At the LDA level, monoclinic AgAu4In5 in #6 shows a unit cell volume of 204.8 Å³, a number of formula units Z of 1 and a volume per atom of 20.48 Å³.

At the MACE-MPA-0 (machine-learned potential) level, hexagonal NbMnSi in #189 shows a unit cell volume (Z = 3) of 126.8 Å³.

At the SevenNet-l3i5+D3(BJ) (machine-learned potential) level, rhombohedral BiSbSe3 in #160 shows a unit cell volume (hexagonal axes) of 405.2 Å³, a number of atoms in the cell of 15 and a volume per atom of 27.01 Å³.

At the PBEsol level, tetragonal TiVNi2Si4 in #139 shows a unit cell volume of 192.6 Å³, a number of atoms in the cell of 16 and a volume per atom of 12.04 Å³.

At the r²SCAN level, rhombohedral CaSnO3 in #167 shows a unit cell volume (hexagonal axes) of 375.9 Å³ and a number of formula units Z of 6.

According to PBEsol, LaYRu2Co2B4 in C222 has a unit cell volume of 270.3 Å³ and a number of formula units Z of 2.

At the PBE level, cubic VIr2Zn in #225 shows a unit cell volume (16 atoms) of 223.2 Å³ and a volume per atom of 13.95 Å³.

At the r²SCAN level, hexagonal CaMn2Pt3 in #191 shows a unit cell volume (6 atoms) of 109.2 Å³ and a volume per atom of 18.20 Å³.